ZnPdPtZr (space group I$\bar{4}$m2, #119) was studied in BLYP, where its mean density of states in a window of roughly ±0.2 eV centred on E$_F$ equals 0.603 states/eV per atom and its average electron speed at the Fermi level equals 2.732 10⁵ m/s.
Within LAK, InHf$_2$C MAX phase is found to have a mean density of states in a window of roughly ±0.2 eV centred on E$_F$ of 0.230 states/eV per atom.
Within WC, B31 NiSi (remark: doubtful) is found to have a mean density of states in a window of roughly ±0.2 eV centred on E$_F$ of 0.247 states/eV per atom.
Within hybrid DFT (HSE06), AgAu$_2$(100) surface (space group Cmcm, #63) (8.2 Å thick) is found to have a mean density of states in a window of roughly ±0.2 eV centred on E$_F$ of 0.254 states/eV per atom.